Simulation summary

Q: What does LAK give for fluorite-type AuIn<sub>2</sub>?
A: The cell volume V (12 atoms) is 306.3 Å³ and the volume per atom is 25.52 Å³.

Q: What does hybrid DFT (HSE06) give for Ba<sub>5</sub>RaAs<sub>3</sub>I<sub>3</sub> (Cm, no. 8)?
A: The cell volume V (24 atoms) is 1029 Å³.

Q: What does DFT (r2SCAN) give for Ta2Au (P42/mnm)?
A: The unit cell volume (30 atoms) is 525.9 Å³.

Q: What does PBEsol+U give for Pb<sub>2</sub>SSe (P3m1, no. 156)?
A: The conventional cell volume is 132.5 Å³ and the number of atoms in the cell is 4.

Q: What does EAM (force field) give for W (P6/mmm, no. 191) (remark: doubtful: it relaxed to a cell whose proportions differ from the given one's by over 8%)?
A: The volume of the conventional unit cell (3 atoms) is 51.38 Å³.

Q: What does DFT (r2SCAN) give for MgPt2Ga2 (Pmmn)?
A: The unit-cell volume (10 atoms) is 167.2 Å³ and the volume per atom is 16.72 Å³.

Q: What does r2SCAN+rVV10 give for Au<sub>2</sub>InAlSe<sub>4</sub> (I-4, no. 82)?
A: The volume of the unit cell is 408.3 Å³, the number of formula units Z is 2 and the volume per atom is 25.52 Å³.

Task: estimate the DFT (PBEsol) result for CaZrO<sub>3</sub> (R3c, no. 161).
Answer: cell volume V (hexagonal axes, 30 atoms) 391.8 Å³ and volume per atom 13.06 Å³

Task: estimate the DFT (r2SCAN) result for CaIn<sub>2</sub>Sn (P4/mmm, no. 123).
Answer: cell volume 104.3 Å³ and number of atoms in the cell 4

Q: What does DFT (PBE) give for NbV<sub>2</sub>Si<sub>6</sub> (C2/m, no. 12)?
A: The unit cell volume is 243.6 Å³ and the number of atoms in the cell is 18.

Q: What does r2SCAN+U give for FeGa2TeO8 (Cmmm)?
A: The unit cell volume is 247.4 Å³ and the number of formula units Z is 2.

Task: estimate the GFN1-xTB (tight binding) result for Pt (Fm-3m, no. 225).
Answer: unit cell volume 69.13 Å³ and number of atoms in the cell 4

Q: What does DFT (PBEsol) give for Mo<sub>2</sub>Cr<sub>2</sub>CN<sub>3</sub> (P-3m1, no. 164)?
A: The volume of the conventional unit cell is 144.1 Å³ and the number of atoms in the cell is 16.

Task: estimate the DFT (PBE) result for alpha-SnTe.
Answer: volume of the conventional unit cell (hexagonal axes) 196.3 Å³, number of atoms in the cell 6 and volume per atom 32.72 Å³

Task: estimate the r2SCAN+D3(BJ) result for Al8Te4Se3S (P3m1).
Answer: cell volume 440.0 Å³ and number of atoms in the cell 16

Task: estimate the r2SCAN+rVV10 result for CuAu<sub>3</sub>Ga<sub>3</sub>AlTe<sub>8</sub> (P-4, no. 81).
Answer: volume of the unit cell 462.2 Å³, number of formula units Z 1 and volume per atom 28.89 Å³

Task: estimate the hybrid DFT (HSE06) result for InSe (I4/mcm, no. 140).
Answer: cell volume V (Z = 8) 455.3 Å³ and volume per atom 28.45 Å³

Q: What does DFT (PBEsol) give for Pr3CuSi3 (Imm2)?
A: The unit-cell volume (14 atoms) is 311.8 Å³.

Task: estimate the DFT (r2SCAN) result for Al4P2AsSb (I-42m).
Answer: unit-cell volume 369.9 Å³ and number of formula units Z 2

Q: What does DFT (PBEsol) give for Cu2GaAlSe2S2 (P1)?
A: The unit cell volume is 157.5 Å³ and the number of atoms in the cell is 8.

Q: What does DFT (r2SCAN) give for NiAs-type BaO (P63/mmc)?
A: The unit cell volume is 84.60 Å³, the number of formula units Z is 2 and the volume per atom is 21.15 Å³.

Task: estimate the DFT (LDA) result for K4Li2AsP (Amm2).
Answer: unit-cell volume (16 atoms) 432.5 Å³

Task: estimate the r2SCAN+rVV10 result for BS (P-3m1, no. 164).
Answer: unit cell volume 55.68 Å³, number of atoms in the cell 4 and volume per atom 13.92 Å³

Q: What does DFT (PBEsol) give for MnZnSe2 (P3m1)?
A: The conventional cell volume is 94.12 Å³ and the number of formula units Z is 1.

Task: estimate the DFT (r2SCAN) result for Ca2Ga3Si (Cm).
Answer: unit cell volume 248.9 Å³, number of formula units Z 2 and volume per atom 20.74 Å³

Task: estimate the DFT (PBEsol) result for WPtHg (P4/nmm).
Answer: unit cell volume 102.6 Å³ and number of atoms in the cell 6

Q: What does DFT (r2SCAN) give for TaPtGe (Pnma)?
A: The unit cell volume is 191.6 Å³ and the number of formula units Z is 4.

Q: What does hybrid DFT (HSE06) give for Ca<sub>3</sub>SiO (P6<sub>3</sub>/mmc, no. 194)?
A: The conventional cell volume (10 atoms) is 212.3 Å³ and the volume per atom is 21.23 Å³.

Task: estimate the DFT (r2SCAN) result for Cs3Na6SbAs2O12 (I222).
Answer: cell volume 827.6 Å³ and number of formula units Z 2

Task: estimate the DFT (r2SCAN) result for Rb2BaCd2S4 (C2/m).
Answer: cell volume (Z = 2) 557.5 Å³ and volume per atom 30.97 Å³

Q: What does DFT (r2SCAN) give for Rb2MoI4Br2 (I4/mmm)?
A: The cell volume V is 700.1 Å³, the number of atoms in the cell is 18 and the volume per atom is 38.90 Å³.

Task: estimate the DFT (PBEsol) result for VGe<sub>2</sub>Sb (R3m, no. 160).
Answer: unit cell volume (hexagonal axes) 229.7 Å³ and number of formula units Z 3